Calculated properties

Crystal; Symmetry; System; Theory; Remark; Result
AgIn2PSe2; I-4m2; +0.5% biaxial strain in the (001) plane; DFT-HSE06; -; volume per atom 27 Å^3/atom
La5Ge4; Pnma; -; DFT-r2SCAN; -; "bulk resistivity times mean free path along the axis where the product is largest 217 ×10⁻¹⁶ Ω m²; transport spin polarization P_t 54 %"
Zn4CuAg; C2/m; -; PET-OMAD-S (machine-learned potential); "doubtful: it relaxed to a cell whose proportions differ from the given one's by over 8%; without LO-TO splitting"; top zone-centre optical mode 204 cm⁻¹
Y3PSe2; Immm; -; DFT-r2SCAN; -; "real part of the dielectric function at 633 nm -1.0; imaginary permittivity ε″ at 633 nm 2.3"